Computed values

When Ba4Pt3Cu in Pmm2 is calculated with r2SCAN, the colour CIELAB (L*) is 71, the colour CIELAB (a*) is -3, the colour CIELAB (b*) is 0.00 and the colour CIELAB (C*) is 3.
When OS2Ti6 in C2/m, no. 12 is calculated with r2SCAN, the colour CIELAB (L*) is 80, the colour CIELAB (a*) is 0.00, the colour CIELAB (b*) is 1 and the colour CIELAB (C*) is 1.
We ran r2SCAN on TiTaFe2 in P4/mmm and found that its colour CIELAB (L*) is 78, its colour CIELAB (a*) is 2, its colour CIELAB (b*) is 1 and its colour CIELAB (C*) is 2.
We ran r²SCAN+rVV10 on Sr2AuGaP in P21/m and found that its colour CIELAB (L*) is 65, its colour CIELAB (a*) is 0.00, its colour CIELAB (b*) is -9 and its colour CIELAB (C*) is 9.
We ran r2SCAN on Heusler LuPd2Sn and found that its colour CIELAB (L*) is 81, its colour CIELAB (a*) is -7, its colour CIELAB (b*) is 25 and its colour CIELAB (C*) is 26.
We ran r2SCAN on Fe4Al2C in I41/amd and found that its colour CIELAB (L*) is 74, its colour CIELAB (a*) is 2, its colour CIELAB (b*) is 2 and its colour CIELAB (C*) is 2.
When Bi3SbTe4Y8 in R-3m, no. 166 is calculated with r²SCAN+rVV10, the colour CIELAB (L*) is 63, the colour CIELAB (a*) is -2, the colour CIELAB (b*) is -4 and the colour CIELAB (C*) is 4.
When Ta2VIr in P42/mmc is calculated with r2SCAN, the colour CIELAB (L*) is 85, the colour CIELAB (a*) is -2, the colour CIELAB (b*) is 1 and the colour CIELAB (C*) is 2.
When LaNiRh2 in R-3m, no. 166 is calculated with r2SCAN, the colour CIELAB (L*) is 82, the colour CIELAB (a*) is 2, the colour CIELAB (b*) is 4 and the colour CIELAB (C*) is 4.
When P3Ti4 in I-43d, no. 220 is calculated with r2SCAN, the colour CIELAB (L*) is 75, the colour CIELAB (a*) is 5, the colour CIELAB (b*) is 9 and the colour CIELAB (C*) is 10.
We ran r2SCAN on CoGa2La5 in Pbam, no. 55 and found that its colour CIELAB (L*) is 80, its colour CIELAB (a*) is 0.00, its colour CIELAB (b*) is -2 and its colour CIELAB (C*) is 2.
We ran r2SCAN on niobium dioxide in P2/c, no. 13 and found that its colour CIELAB (L*) is 58, its colour CIELAB (a*) is 16, its colour CIELAB (b*) is 5 and its colour CIELAB (C*) is 17.
We ran r2SCAN on Pd2Si2Sr in P4/nmm, no. 129 and found that its colour CIELAB (L*) is 85, its colour CIELAB (a*) is 0.00, its colour CIELAB (b*) is 12 and its colour CIELAB (C*) is 12.
We ran r2SCAN on CuInIrMg in F-43m, no. 216 and found that its colour CIELAB (L*) is 77, its colour CIELAB (a*) is 3, its colour CIELAB (b*) is 11 and its colour CIELAB (C*) is 12.
When AlGa5Zn6 in C2/m, no. 12 is calculated with r2SCAN, the colour CIELAB (L*) is 92, the colour CIELAB (a*) is 0.00, the colour CIELAB (b*) is -3 and the colour CIELAB (C*) is 3.
We ran r2SCAN on In3Ni2Ti3 in P-62m, no. 189 and found that its colour CIELAB (L*) is 78, its colour CIELAB (a*) is -1, its colour CIELAB (b*) is 5 and its colour CIELAB (C*) is 5.
We ran r2SCAN on MnTaTi3 in C2/m, no. 12 and found that its colour CIELAB (L*) is 81, its colour CIELAB (a*) is 0.00, its colour CIELAB (b*) is 1 and its colour CIELAB (C*) is 1.
When Sc3Co2Cu in P4/mmm is calculated with r2SCAN, the colour CIELAB (L*) is 72, the colour CIELAB (a*) is 1, the colour CIELAB (b*) is -1 and the colour CIELAB (C*) is 1.
When CuPd3Sr2Zn4 in P-4m2, no. 115 is calculated with r2SCAN, the colour CIELAB (L*) is 86, the colour CIELAB (a*) is -2, the colour CIELAB (b*) is 12 and the colour CIELAB (C*) is 12.
When Cu2IrZr in I4/mmm, no. 139 is calculated with r2SCAN, the colour CIELAB (L*) is 78, the colour CIELAB (a*) is -2, the colour CIELAB (b*) is -3 and the colour CIELAB (C*) is 4.
We ran r2SCAN on Mg8RhIn5 in I-4 and found that its colour CIELAB (L*) is 91, its colour CIELAB (a*) is 0.00, its colour CIELAB (b*) is 0.00 and its colour CIELAB (C*) is 0.00.
When Ag2InMgS4 in I-4, no. 82 is calculated with r2SCAN, the colour CIELAB (L*) is 41, the colour CIELAB (a*) is 1, the colour CIELAB (b*) is -9 and the colour CIELAB (C*) is 9.
We ran r2SCAN on ScTiRhIr in F-43m and found that its colour CIELAB (L*) is 72, its colour CIELAB (a*) is 5, its colour CIELAB (b*) is 3 and its colour CIELAB (C*) is 6.
When TaVRuGa in F-43m is calculated with r2SCAN, the colour CIELAB (L*) is 79, the colour CIELAB (a*) is 1, the colour CIELAB (b*) is -1 and the colour CIELAB (C*) is 2.